Calculated properties

At the r2SCAN level, Li5Pt (space group P-62m) shows a unit-cell volume (6 atoms) of 91.40 Å³.
According to BLYP, InMgSbSn (space group P4mm) has a unit-cell volume (4 atoms) of 119.1 Å³.